Calculated properties

Sr2OCN2 in C2/c was studied in diffusion Monte Carlo on cohesion (with LDA's fixed nodes, against r2SCAN), where its correction by diffusion Monte Carlo to the cohesive energy equals -0.08 eV per atom.

Within diffusion Monte Carlo on cohesion (with LDA's fixed nodes, against r2SCAN), Sb2O3 in Pccn is found to have a correction by diffusion Monte Carlo to the cohesive energy of 0.02 eV per atom.

beta-KSiH3 in Pnma was studied in diffusion Monte Carlo on cohesion (with LDA's fixed nodes, against r2SCAN+rVV10), where its correction by diffusion Monte Carlo to the cohesive energy equals -0.03 eV per atom.